{"compound": "Pt(001) on CaCO3(10−14) (calcite structure)", "method": "r2SCAN+rVV10", "spacing [Å]": 2.18}
{"compound": "Nb(110) on Si3N4(10−10) (α-silicon nitride structure)", "method": "r2SCAN+rVV10", "spacing [Å]": 1.91}
{"compound": "rhodium(111)/yttrium fluoride (010)", "method": "r2SCAN+rVV10", "spacing [Å]": 2.63}
{"compound": "Ag(111) on CaCO3(10−14) (calcite structure)", "method": "r2SCAN+rVV10", "spacing [Å]": 2.52}
{"compound": "rhenium(0001)/Ta-terminated tantalum diboride (0001)", "method": "r2SCAN+rVV10", "spacing [Å]": 2.25}
{"compound": "bismuth(0001)/β-gallia-type gallium oxide (010)", "method": "r2SCAN+rVV10", "spacing [Å]": 2.43}
{"compound": "chromium(110)/magnesium aluminate (001)", "method": "r2SCAN+rVV10", "spacing [Å]": 2.20}
{"compound": "Ag(111) on BeAl2O4(100) (olivine structure)", "method": "r2SCAN+rVV10", "spacing [Å]": 2.14}
{"compound": "chromium(110)/rhenium diboride (11−20)", "method": "r2SCAN+rVV10", "spacing [Å]": 1.87}